DFT results

When amorphous Zn0.63Al0.22W0.1Mg0.05O1.31 is calculated with r2SCAN+rVV10 (remark: a learned potential made the glass), the average Born effective charge of Al is 2.81 e, the average Born effective charge of Mg is 2.12 e, the average Born effective charge of O is -2.00 e, the average Born effective charge of W is 5.50 e and the average Born effective charge of Zn is 2.13 e.
We ran r2SCAN+rVV10 on amorphous Ta0.51Si0.26Ti0.23O2.255 (remark: a learned potential made the glass) and found that its average Born effective charge of O is -2.31 e, its average Born effective charge of Si is 3.93 e, its average Born effective charge of Ta is 5.94 e and its average Born effective charge of Ti is 4.84 e.
When amorphous Al76Hf12Si12 oxide is calculated with r2SCAN+rVV10 (remark: a learned potential made the glass), the average Born effective charge of Al is 2.83 e, the average Born effective charge of Hf is 4.49 e, the average Born effective charge of O is -1.90 e and the average Born effective charge of Si is 3.27 e.
We ran r2SCAN+rVV10 on amorphous As36Se64 (remark: a learned potential made the glass) and found that its average Born effective charge of As is 1.67 e and its average Born effective charge of Se is -0.94 e.